First-principles data

Ba₃Hf₂O₅S₂ (I4/mmm), CB electrons / HSE06 with spin–orbit coupling / highest power factor over relaxation time (with a coefficient of at least 100 microvolt per K, 600 K): 21 ×10¹⁰ W/(m K² s)
NbRuIrCo (Pmmm), at 1.5 GPa / PET-OMat-S (machine-learned potential) (remark: without LO-TO splitting) / highest zone-center phonon: 207 cm-1
K2NiF4-type Ca2SiO4 (I4/mmm), Al on Si's site / r2SCAN with HSE06 band edges (remark: further charges may be stable) / emission width at 300 K (electron capture at charge 0): 0.67 eV
sodium scandium titanium oxide (NaScTi₂O₆) (Pmc2₁) / PBE0 (remark: without LO-TO splitting) / highest zone-center phonon: 840 cm-1
mullite-type Bi₂Al₄O₉, O-site Si / r2SCAN, against HSE06's band edges / defect's donor level, below the conduction-band bottom: 1.32 eV
sodium dysprosium palladium oxide (NaDyPd₆O₈) (Pm3̄) / r²SCAN / formation energy: -1.28 eV/atom
zinc scandium sulfide (ZnSc₂S₄) (Fd3̄m), S monovacancy, under the most favorable growth conditions for the defect / r2SCAN with HSE06 band edges (remark: further charges may be stable) / formation energy with Fermi level at valence band top (charge +2): -1.29 eV / formation energy with Fermi level at valence band top (charge +1): 0.21 eV / formation energy with Fermi level at valence band top (charge 0): 1.76 eV
InAl₂NP₂ (Imm2), neutral Al monovacancy, 30 atoms per supercell / HISS / theoretical widest gap near the Fermi level: 0.998 eV / theoretical gap between filled and empty levels: 0.998 eV / net spin moment of the cell: 1 μB / largest spin moment on one atom: 0.443 μB
CsGeSbI₆ (P312) / r²SCAN / electron effective mass: 0.65 m_e
Ti2Pt2GaBi (I-42d) / r²SCAN / electron effective mass: 0.99 m_e
TeSe2 (Cmmm) / HSE06+D3(BJ) (remark: doubtful: it includes the strain energy of another functional's geometry) / formation energy: 0.14 eV/atom
Mg3MoN4 (P-62m), (0001) surface / r²SCAN / surface ionization energy: 2.55 eV